Task: estimate the PET-MAD, harmonic, at constant volume, on a structure that the potential relaxed and DFT didn't result for TaAgCs2S4 (C2).
Answer: constant-volume heat capacity CV at 298 K (MLIP, harmonic approximation) 185.6 J/(mol K)

Task: estimate the PET-MAD, harmonic, at constant volume, on a structure that the potential relaxed and DFT didn't result for ThCl2F2 (C2/m).
Answer: constant-volume heat capacity CV at 298 K (MLIP, harmonic approximation) 113.0 J/(mol K)